compound & symmetry & system & method & remark & H − H(Pnma) [meV/atom] \\
\hline
CS2 & P63/mmc & at 1.5 GPa & r2SCAN+D4 & doubtful: it includes the strain energy of another functional's geometry & 1475 \\